{"compound": "C7H11N3O5", "space_group": "P2_1", "method": "r2SCAN + SOC", "energy separation of the spin-split valence bands [meV]": 0.00, "spin-orbit-induced spin splitting in the conduction band [meV]": 0.00}
{"compound": "zinc selenate", "space_group": "Pnma", "method": "r2SCAN + SOC", "energy separation of the spin-split valence bands [meV]": 0.00, "coefficient α of the SOC-induced valence-band spin splitting [eV Å]": 0.00, "spin-orbit-induced spin splitting in the conduction band [meV]": 0.00, "spin-splitting coefficient αCB [eV Å]": 0.00}
{"compound": "Ba2SbI", "space_group": "R-3m", "method": "r2SCAN + SOC", "energy separation of the spin-split valence bands [meV]": 0.00, "coefficient α of the SOC-induced valence-band spin splitting [eV Å]": 0.00, "spin-orbit-induced spin splitting in the conduction band [meV]": 0.00, "spin-splitting coefficient αCB [eV Å]": 0.00}